Q: What does PET-OMat-S+D3(BJ) (machine-learned potential) give for Ga2Al3Sb5 in R3m?
A: The cell volume (hexagonal axes) is 870.3 Å³ and the number of formula units Z is 3.

Q: What does DFT (PBE) give for ZrSn₂GeO₈ in I4̄, no. 82?
A: The conventional cell volume is 271.1 Å³ and the number of atoms in the cell is 24.

Task: estimate the r2SCAN meta-GGA result for SnGeTeSe in Cm, no. 8.
Answer: unit cell volume 453.8 Å³ and number of formula units Z 4

Q: What does SG4 give for SrB₂C₂ in I4/mcm, no. 140?
A: The volume of the conventional unit cell is 231.8 Å³ and the number of formula units Z is 4.

Task: estimate the r2SCAN meta-GGA result for KSrSc₆Au₈Ge₈ in P3m1, no. 156.
Answer: cell volume V (24 atoms) 493.0 Å³ and volume per atom 20.54 Å³

Q: What does PET-MAD-S 1.6+D3(BJ) (machine-learned potential) give for Ba5V4O15 in P-3m1?
A: The conventional cell volume is 311.0 Å³, the number of formula units Z is 1 and the volume per atom is 12.96 Å³.

Q: What does EAM (force field) give for CoCu in Cmmm?
A: The volume of the unit cell is 183.1 Å³ and the number of formula units Z is 8.

Q: What does r2SCAN meta-GGA give for NaTh₂S₃ in P3̄m1, no. 164?
A: The unit cell volume (12 atoms) is 285.0 Å³.

Task: estimate the DFT (PBEsol) result for WNi4Al in F-43m.
Answer: volume of the unit cell 281.8 Å³ and number of atoms in the cell 24

Q: What does MS-B86bl give for SnZnSSe in P2/m, no. 10?
A: The unit cell volume is 174.1 Å³ and the number of formula units Z is 2.

Q: What does DFT (PBEsol) give for CsRbCl₂ in P4/mmm, no. 123?
A: The unit cell volume (4 atoms) is 126.4 Å³.

Q: What does PET-OMat-S (machine-learned potential) give for Li₂Na₂SeTe in P4mm, no. 99?
A: The cell volume is 146.6 Å³, the number of formula units Z is 1 and the volume per atom is 24.44 Å³.

Q: What does r2SCAN+rVV10 give for TiSi₂C₃ in P3m1, no. 156?
A: The unit cell volume is 63.52 Å³ and the number of atoms in the cell is 6.

Task: estimate the r2SCAN+D4 result for ThIrSb in F4̄3m, no. 216.
Answer: unit cell volume (Z = 4) 303.0 Å³

Q: What does SG4 give for Ti₅Mo₃ in Pmm2, no. 25?
A: The unit-cell volume (Z = 1) is 127.3 Å³.

Task: estimate the r2SCAN meta-GGA result for In₂Al₄N₃As₃ in Cm, no. 8.
Answer: conventional cell volume (Z = 2) 419.0 Å³ and volume per atom 17.46 Å³

Q: What does CHGNet 0.3.0 (machine-learned potential) give for Hf₂CN in R3̄m, no. 166?
A: The cell volume (hexagonal axes) is 145.3 Å³ and the number of formula units Z is 3.

Task: estimate the PBE+U result for MnSO₃F in P2₁/c, no. 14.
Answer: unit cell volume (24 atoms) 350.6 Å³ and volume per atom 14.61 Å³

Task: estimate the r2SCAN meta-GGA result for NaCa2CmSe4 in I4/mmm.
Answer: cell volume 418.6 Å³ and number of atoms in the cell 16

Task: estimate the PET-MAD-S 1.6 (machine-learned potential) result for CsKF₂ in P4/mmm, no. 123.
Answer: cell volume 94.63 Å³ and number of formula units Z 1

Q: What does r2SCAN meta-GGA give for Mg₄ZrN₄ in P1̄, no. 2?
A: The unit cell volume (18 atoms) is 230.2 Å³ and the volume per atom is 12.79 Å³.

Q: What does PET-OMAD-S (machine-learned potential) give for W₂Ti₂Si₃Ge in Pmm2, no. 25?
A: The volume of the conventional unit cell is 116.6 Å³ and the number of formula units Z is 1.

Task: estimate the r2SCAN+D4 result for SbCNCl₆ in Cmc2₁, no. 36.
Answer: conventional cell volume (36 atoms) 1023 Å³

Q: What does DFT (PBE) give for Cd₅S₄Se in I4/mmm, no. 139?
A: The cell volume V (20 atoms) is 431.0 Å³ and the volume per atom is 21.55 Å³.